Calculations on HfZr5Au2Ag (space group No. 42) with SevenNet-0 (machine-learned potential) yield an energy of formation of -0.3 eV per atom.